With Boltzmann equation in r2SCAN, we obtain for ZnCd2S3 (space group Imm2) a κ_ph anisotropy ratio (max/min, 300 K, r2SCAN-BTE) of 1.18, a worst-direction phonon thermal conductivity k_ph at 300 K (Boltzmann transport, r2SCAN) of 9.30 W/(m·K), a mean phonon Γ/ω (r2SCAN, 300 K) of 1.0 % and a r2SCAN BTE lattice thermal conductivity at 300 K, averaged over x, y and z of 10.15 W/(m·K). Calculations on ZnMg2Te3 (space group Cc) with Boltzmann equation in r2SCAN+rVV10 yield a κ_ph anisotropy ratio (max/min, 300 K, r2SCAN-BTE) of 1.14, a worst-direction phonon thermal conductivity k_ph at 300 K (Boltzmann transport, r2SCAN) of 9.39 W/(m·K), a mean relative phonon linewidth at 300 K (BTE, r2SCAN) of 0.94 % and a r2SCAN BTE lattice thermal conductivity at 300 K, averaged over x, y and z of 9.97 W/(m·K).